{"compound": "Y3GaS6", "space_group": "Cmc21", "system": "vanadium at the Ga position", "method": "r²SCAN with HSE06 band edges", "E_ZPL (electron capture, initial charge +1) [eV]": 2.00, "reorganisation energy λ for electron capture by a centre of charge +1 [eV]": 0.50, "average phonon energy for electron capture in charge state +1 [meV]": 36, "lower-bound Huang-Rhys factor for capture of an electron by the defect with charge +1": 13.8, "classical CC-diagram barrier to nonradiative electron trapping by a defect of charge +1 [eV]": 1.12, "E_em (radiative e⁻ capture, initial charge +1) [eV]": 1.50}
{"compound": "La12ZnAl3", "space_group": "P4/mmm", "method": "DFT-r2SCAN", "3p orbital population per Al atom (occupied states)": 2.1, "mean energy of the filled aluminum 3p states measured from the Fermi level [eV]": -1.20}
{"compound": "ScGe2BiTe5", "space_group": "P3m1", "system": "ε_biax = -1% in the (0001) plane", "method": "r²SCAN+rVV10", "cell volume per atom [Å³ per atom]": 29.3}
{"compound": "Na2NiSe2", "space_group": "Cmc21", "method": "DFT-r2SCAN", "mean atoms-in-molecules (AIM) basin volume for Na [Å3]": 9.9, "mean atoms-in-molecules (AIM) basin volume for Ni [Å3]": 17.0, "mean atoms-in-molecules (AIM) basin volume for Se [Å3]": 34.6}